- GaAlB2Sb4 (Pmm2): SevenNet-l3i5 (machine-learned potential) volume of the unit cell 190.0 Å³, number of atoms in the cell 8, volume per atom 23.74 Å³
- Y₅Pb₂O₁₂ (C2/m): BEEF-vdW conventional cell volume (38 atoms) 559.2 Å³
- GdRu3Si2 (P6/mmm): DFT (PBE) cell volume V (Z = 1) 97.92 Å³
- ZnCd₅Te₆ (P31m): PET-OMAD-S (machine-learned potential) unit cell volume 397.5 Å³, number of atoms in the cell 12